formula	symmetry	system	method	result
Mn$_5$Ge	Cmmm	-	DFT (r2SCAN)	density 6.90 g/cm³; energy above competing phases 23 meV/atom; cohesive energy 3.42 eV/atom; states at Fermi level 0.66 per eV per atom
La$_2$Mo$_2$O$_9$	P1	-	DFT (r2SCAN)	elastic constant (C44) 28.5 GPa; elastic constant (C55) 36.7 GPa; elastic constant (C66) 34.7 GPa; elastic constant (C14) -5.5 GPa; elastic constant (C15) 6.2 GPa; elastic constant (C16) -8.7 GPa
Cs$_2$AgVS$_4$	Fddd	-	r2SCAN+rVV10	shear modulus 7.0 GPa; Young's modulus 18.9 GPa; Poisson ratio 0.34; density 3.79 g/cm³; hydrostatic bulk modulus 19.2 GPa; universal anisotropy index 4.4
CaLa$_2$Y$_4$	R-3m	-	DFT (r2SCAN)	states at the Fermi level 0.85 per eV per atom
γ-MnO$_2$	C2/m	-	r2SCAN+U shifted to the HSE06 gap	calculated onset above band gap 0.41 eV; onset of direct absorption at 10 per μm 3.29 eV; direct absorption at 589 nm 0.00 per μm; efficiency of an ideal solar cell 0.5 μm thick by direct absorption 7.2 %
KAg$_2$RhF$_6$	R-3	-	r2SCAN with spin–orbit coupling	r2SCAN gap with the coupling 2.06 eV
Sr$_4$CoIr$_3$O$_{12}$	P-1	-	hybrid DFT (HSE06)	sizes of the largest moments within atomic spheres (Co) 2.69 μB; sizes of the largest moments within atomic spheres (Ir) 0.93 μB; sizes of the largest moments within atomic spheres (O) 0.29 μB
Sm$_3$GaO$_6$	Cmc2$_1$	-	DFT (r2SCAN)	bulk modulus 145 GPa
I-42m Ag2ZnSnS4(001) on F-43m BP(110)	-	-	r2SCAN+rVV10 with HSE06 band edges	valence offset (film less substrate) 0.48 eV; conduction offset (film less substrate) -0.14 eV
Cs$_2$AgCuBr$_4$Cl$_2$	I4/mmm	-	r2SCAN+U+rVV10	field gradient Vzz (Cs) 0.32 ×10²¹ V/m²; field gradient's asymmetry (Cs) 0.00; quadrupole coupling size (Cs) 0.026 MHz; highest NQR line (Cs) 0.006 MHz; field gradient Vzz (Ag) -7.76 ×10²¹ V/m²; field gradient's asymmetry (Ag) 0.00
Li2Pd(OH)6	P-3	-	r2SCAN+rVV10	quadrupole coupling size (O) 7.90 MHz; highest NQR line (O) 2.20 MHz; field gradient Vzz (H) 3.68 ×10²¹ V/m²; field gradient's asymmetry (H) 0.08; quadrupole coupling size (H) 0.255 MHz; highest NQR line (H) 0.196 MHz
BaSiO3	P212121	Al on Si's site	r2SCAN with HSE06 band edges	transition level below conduction band (+1/0) 5.57 eV; transition level above valence band (0/-1) 1.44 eV; transition level below conduction band (0/-1) 4.94 eV